First-principles data

According to DFT (r2SCAN), CuAu5Bi in P4/mmm has a N(E<sub>F</sub>) with SOC of 0.44 per eV per atom.

According to HSE06+D3, S1 Se2 in P2<sub>1</sub>, no. 4 (at 2 GPa) has an average electron effective mass of 0.38 m_e.

According to DFT (LDA), Al2 As1 In1 P2 in Imm2, no. 44 has a calculated direct band gap of 1.129 eV.

According to DFT (r2SCAN), Mg12 Pt7 Sr2 in P-6, no. 174 has a volume of 20.0 Å³ per atom.

At the DFT (r2SCAN) level, B1 Be1 Ga1 O4 in I-4, no. 82 shows a bulk elastic modulus of 179 GPa.

According to DFT (r2SCAN), a (10-11) slab of As1 B1 O3 Sr3 in P6<sub>3</sub>/mmc, no. 194 (terminated by a half-occupied layer of As over Sr, from the bulk band edges) has a surface ionisation energy of 3.22 eV.

According to r²SCAN+rVV10, Br1 H2 I3 Nd2 in P3m1, no. 156 has a m<sub>e</sub>* (DOS) of 4.5 m_e, an effective conduction band density of states (300 K) of 2.4e+20 cm⁻³, an energy distance from the lowest conduction band to the next of 0.21 eV, a hole mass of 1.5 m_e, a hole DOS effective mass of 2.4 m_e and a N<sub>v</sub> at 300 K of 9.2e+19 cm⁻³.

At the DFT (r2SCAN) level, C1 Fe1 Ge1 Sc2 in P4/mmm, no. 123 shows an ε″ (interband, 3 eV) of 15 and an ε″ (interband, 5 eV) of 8.2.